Task: estimate the r²SCAN result for LiNi3C (Pm-3m) (remark: the magnetic order is undecided).
Answer: net magnetization 0.18 Bohr magnetons per atom

Q: What does r²SCAN give for Li3PdH3 (P4/mmm)?
A: The net magnetization is 0.00 Bohr magnetons per atom.

Task: estimate the r²SCAN result for KCaRu4P4 (Cmmm).
Answer: net magnetization 0.00 Bohr magnetons per atom

Q: What does PBE give for Cs2LuCl5 (Cmcm)?
A: The net magnetization is 0.00 Bohr magnetons per atom.